Within r²SCAN, Bi$_2$InZr$_4$ (I-42d) is found to have a formation energy from the elements of -0.38 eV per atom.

ScY$_3$As$_3$S (Amm2) was studied in DFT-LDA (remark: doubtful: it includes the strain energy of another functional's geometry), where its formation energy from the elements equals -1.80 eV per atom.